Task: estimate the BEEF-vdW result for Mn2PdCo [R-3m] (remark: another spin order may be lower).
Answer: magnetic moment per formula unit 9.33 μB

Task: estimate the r2SCANh result for Ag2S [Cmcm].
Answer: magnetic moment per formula unit 0.00 μB